Calculated properties

Formula; Space group; Case; Functional; Remark; Result
InBa3S4Cl; I4/mcm; absolute temperature 300 K; r2SCAN+rVV10; -; "cubic anharmonic force as a percentage of the harmonic force at classical thermal displacements 20; % of heat-carrying phonon scattering from 4ph processes 23; coherence contribution to lattice thermal conductivity in percent 32"
Sr6In3Al; P21/m; -; DFT-r2SCAN; -; worst-axis ρ_0λ 242 ×10⁻¹⁶ Ω m²
Rh5HfSi; P4/mmm; -; DFT-r2SCAN; -; "unscreened Drude plasma frequency ħω_p 4.88 eV; lowest principal unscreened plasma frequency 4.54 eV; lowest plasmon frequency 22.19 eV; −ε′/ε″ (633 nm) 0.10; total solar absorptance of an opaque surface 38 %; visible light transmittance of a 10 nm film 24 %"
IrNi6Mn; P4/mmm; -; DFT-r2SCAN; -; "reflectance (λ = 450 nm) 63 %; reflectance (λ = 550 nm) 64 %; reflectance (λ = 633 nm) 66 %; reflectance (λ = 650 nm) 66 %"
C5N4; R3c; +4.5% [1-100]/[11-20] shear strain; mBJ; doubtful; directionally averaged hole effective mass (harmonic mean) 3.229 mₑ
Fe2ScYCGe2; Cm; -; vdW-DF3-opt1; -; electronic DOS in a window of about ±0.4 eV centered on the Fermi energy 0.557 states/eV per atom
rhombohedral AlF3(0001)/rhombohedral Ga2O3(0001) junction, fit 3; -; -; r2SCAN+rVV10 with HSE06 band edges; -; "valence-band edge of AlF3 above that of Ga2O3 -3.31 eV; conduction-band edge of AlF3 above that of Ga2O3 2.80 eV"
Cu2Co5; Immm; -; HSEsol; -; calculated electronic band gap 0.0 eV
Co2MoNb2Ta; Fmm2; -; DFT-r2SCAN; -; "shear modulus 84.1 GPa; Young's modulus of elasticity 225 GPa; Poisson's ratio σ 0.34; D_calc 10.7 g/cm3; B 233 GPa; universal elastic anisotropy (A_U) 0.27"
In2SiO; I-42d; -; MACE-MPA-0 (machine-learned potential); -; minimum optical phonon frequency ω_min at the Γ point (imaginary modes negative) -26.34 cm-1
Rh2ScB2; I4/mmm; -; DFT-r2SCAN; -; "scandium 3d occupation number per atom 1.7; E_F-referenced center of mass of the occupied Sc 3d partial DOS -2.81 eV; rhodium 4d occupation number per atom 8.2; E_F-referenced center of mass of the occupied Rh 4d partial DOS -3.44 eV; boron 2p occupation number per atom 2.5; E_F-referenced center of mass of the occupied B 2p partial DOS -4.01 eV"
AlMn3Ta2; Cmmm; -1.2% equibiaxial strain in (001); DFT-PBEsol; -; atomic volume 13 Å^3/atom